Calculations on ZrAu₃ in I4/mmm, #139 with MACE-MPA-0 (machine-learned potential) yield a C44 of 70.22 GPa, a Voigt-Reuss-Hill Poisson ratio ν_VRH of 0.401, a longitudinal wave velocity of the polycrystalline aggregate of 2.870 km/s, a polycrystalline transverse sound velocity of 1.167 km/s and a θ_D from elastic constants of 148.2 K.

Calculations on SrCaPd2Si2 in P4mm with PET-OMat-S (machine-learned potential) yield a C44 of 30.90 GPa, a Voigt-Reuss-Hill Poisson ratio ν_VRH of 0.291, a longitudinal wave velocity of the polycrystalline aggregate of 4.087 km/s, a polycrystalline transverse sound velocity of 2.220 km/s and a θ_D from elastic constants of 262.6 K.

With PET-OMat-S (machine-learned potential), we obtain for SrNiCuGe in P63mc a C44 of 14.09 GPa, a maximum phonon frequency at Γ (simulation cell) of 236.5 cm-1, a Voigt-Reuss-Hill Poisson ratio ν_VRH of 0.295, a longitudinal wave velocity of the polycrystalline aggregate of 4.134 km/s, a polycrystalline transverse sound velocity of 2.229 km/s and a θ_D from elastic constants of 272.4 K.

With PET-OMAD-S+D3(BJ) (machine-learned potential), we obtain for NaPt₂Te₃ in R-3m, #166 (remark: doubtful: it relaxed to a cell whose proportions differ from the given one's by over 8%) a C44 of 4.96 GPa and a Voigt-Reuss-Hill Poisson ratio ν_VRH of 0.408.

With PET-OMAD-S (machine-learned potential), we obtain for zircon-type ZrSiO₄ a C44 of 101.4 GPa, a Voigt-Reuss-Hill Poisson ratio ν_VRH of 0.297, a longitudinal wave velocity of the polycrystalline aggregate of 8.603 km/s, a polycrystalline transverse sound velocity of 4.622 km/s and a θ_D from elastic constants of 692.9 K. Experiment gives it a C44 of 113.3 GPa (zircon), a Poisson's ratio of 0.25 (zircon, 298 K), a longitudinal speed of sound of 8.935 km/s (zircon, single crystal, 298 K, Hill average from single-crystal elastic constants, ultrasonic pulse), a transverse speed of sound of 4.828 km/s (zircon, single crystal, 298 K, Hill average from single-crystal elastic constants, ultrasonic pulse) and a Debye temperature of 725 K (zircon, from elastic constants).

With PET-OMat-S (machine-learned potential), we obtain for BeMn3Se4 in R3m (remark: not the ground state) a C44 of 12.96 GPa, a Voigt-Reuss-Hill Poisson ratio ν_VRH of 0.349, a longitudinal wave velocity of the polycrystalline aggregate of 4.032 km/s, a polycrystalline transverse sound velocity of 1.943 km/s and a θ_D from elastic constants of 226.3 K.

With MACE-MPA-0+D3(BJ) (machine-learned potential), we obtain for YBiO2I2 in P4mm a C44 of 14.11 GPa and a Voigt-Reuss-Hill Poisson ratio ν_VRH of 0.231.

With MACE-MPA-0 (machine-learned potential), we obtain for Hf3IrAl3Si2 in P-62m a C44 of 110.0 GPa, a Voigt-Reuss-Hill Poisson ratio ν_VRH of 0.283, a longitudinal wave velocity of the polycrystalline aggregate of 5.196 km/s, a polycrystalline transverse sound velocity of 2.858 km/s and a θ_D from elastic constants of 370.5 K.

With PET-MAD-S 1.6 (machine-learned potential), we obtain for BeAg₂SnS₄ in I-4, #82 a C44 of 23.86 GPa, a Voigt-Reuss-Hill Poisson ratio ν_VRH of 0.353, a longitudinal wave velocity of the polycrystalline aggregate of 4.343 km/s, a polycrystalline transverse sound velocity of 2.067 km/s and a θ_D from elastic constants of 249.9 K.

With PET-MAD-S 1.6 (machine-learned potential), we obtain for TaTiPd₂Cu₂Al₂ in P-4m2, #115 a C44 of 83.28 GPa, a Voigt-Reuss-Hill Poisson ratio ν_VRH of 0.355, a longitudinal wave velocity of the polycrystalline aggregate of 5.077 km/s, a polycrystalline transverse sound velocity of 2.409 km/s and a θ_D from elastic constants of 331.1 K.

Calculations on Zn3S2Te in P63mc with PET-OMAD-S (machine-learned potential) yield a C44 of 22.99 GPa, a Voigt-Reuss-Hill Poisson ratio ν_VRH of 0.305, a longitudinal wave velocity of the polycrystalline aggregate of 4.545 km/s, a polycrystalline transverse sound velocity of 2.409 km/s and a θ_D from elastic constants of 286.0 K.

With PET-OMat-S (machine-learned potential), we obtain for YMnFeSi2 in I-4m2 a C44 of 78.93 GPa, a Voigt-Reuss-Hill Poisson ratio ν_VRH of 0.274, a longitudinal wave velocity of the polycrystalline aggregate of 6.223 km/s, a polycrystalline transverse sound velocity of 3.470 km/s and a θ_D from elastic constants of 463.0 K.